First-principles data

formula	space group	system	functional	remark	result
Ga9Al16Pb2P18As9	Cm	far configuration	DFT-r2SCAN	doubtful: the cell, or its vacuum, may be too small for this result	E_int of the pair (< 0 for attraction) -0.221 eV
Y3Bi2As	I4/mmm	-	r²SCAN+rVV10	-	enthalpy of formation -1.3 eV per atom
a-Ta2O5-TiO2-WO3-ZrO2 (molar ratio 30.7:27.5:20.9:20.9)	-	-	DFT-r2SCAN	a learned potential made the glass	static dielectric constant 19.249
Ca4MnO5	R-3m	temperature: 300, grain: 50	Boltzmann equation in r²SCAN	-	mean fractional phonon linewidth at T = 300 K from r²SCAN Boltzmann transport calculations 3.15 %; proportion of κL due to wave-like phonon tunnelling at 300 K (Boltzmann equation, r2SCAN) 9.68 %